Computed values

According to HSE06+SOC, NaTa3N5 [Cmcm] has a σ_cc/τ at zero doping and T = 300 K of 130 ×10¹⁸ per Ω m s, a σ_cc/τ at zero doping and T = 600 K of 130 ×10¹⁸ per Ω m s and a σ_cc/τ at zero doping and T = 900 K of 120 ×10¹⁸ per Ω m s. According to rVV10, LuHBr2 [P6_3/mmc] has a lowest optical-branch frequency at the BZ center (negative for an imaginary mode) of 16.73 cm-1. According to DFT (r2SCAN), ordered Hf0.5Zr1.5Cu [P4/mmm] has a ħω_p (intraband, unscreened) of 3.64 eV, a lowest bare plasma energy over all polarisations of 3.09 eV, an energy of the lowest-lying plasmon of 16.06 eV, a −ε′/ε″ (633 nm) of 0.29, a total solar absorptance of an opaque surface of 39 % and a visible light transmission (VLT) through a 10 nm film of 26 %. According to hybrid DFT (HSE06), W3MoO12 [I4mm] (at 3 GPa) has a V/N of 14 Å3/atom. At the r2SCAN+rVV10 level, SnLa3Te2 [C2/c] shows a density of states at the Fermi level of 0.37 per eV per atom. According to AM05, a neutral Al vacancy in Ti2Al [P-62m] (36-atom cell, Al-rich) (remark: doubtful: it includes the strain energy of another functional's geometry) has a defect formation enthalpy ΔH_f of 3.6 eV. According to r2SCAN+rVV10, C5H9Al3FN2O12P3 [P-1] has a number of electrons in occupied 2p states per N atom of 3.1, an occupied N 2p band center relative to the valence band maximum of -5.69 eV, a number of electrons in occupied 1s states per H atom of 0.7, an occupied H 1s band center relative to the valence band maximum of -5.55 eV, a number of electrons in occupied 3p states per Al atom of 0.7 and an occupied Al 3p band center relative to the valence band maximum of -4.96 eV. According to r2SCAN+U, FeRhSbO6 [P-31c] has an average atomic basin volume of iron from Bader analysis of 8.0 Å³, an average atomic basin volume of rhodium from Bader analysis of 10.7 Å³, an average atomic basin volume of antimony from Bader analysis of 9.0 Å³ and an average atomic basin volume of oxygen from Bader analysis of 11.7 Å³. At the DFT (r2SCAN) level, GaZn2O2N [Cmc2_1] (600 K) shows a cutoff frequency for 50% of the phonon heat transport of 66 cm-1 and a cutoff frequency for 90% of the phonon heat transport of 153 cm-1. According to DFT (r2SCAN), SnIn2Mg9 [P4/mmm] has a V/N of 22 Å3/atom. At the r2SCAN+rVV10 level, C14H11O4Rb [C2/c] shows a formation energy relative to the convex hull of 145 meV per atom, an E_coh of 5.25 eV atom⁻¹ and a theoretical density of 1.79 g/cc. According to r2SCAN+rVV10, AuNb2S6 [C2/m] has a V/N of 20 Å3/atom.